- high-temperature Ti3Na2Cl8: r2SCAN+U (remark: the magnetic order is undecided) magnetic moment 0.00 μB per formula unit
- scheelite-type VGdO4: PBEsol (remark: other calculations of this phase find no net moment) total magnetic moment per formula unit 7.00 μB
- Ba3Cl6O8 in Imm2: r2SCAN total spin moment 0.00 μB per formula unit
- Rb2KFeF6 in Fm-3m: r2SCAN+U magnetic moment 5.0 μB/formula unit
- AuTiCl6 in P-1: r2SCAN (remark: another spin order may be lower) net magnetic moment 0.98 μB/formula unit
- Ag3CsTe2 in P-3m1: r2SCAN total magnetic moment per formula unit 0.00 μB
- CuSi3P4 in Pmm2: r2SCAN total magnetic moment 0.00 μB/formula unit
- Zn3SeS2 in Cc: HSE06 total spin moment 0.00 μB per formula unit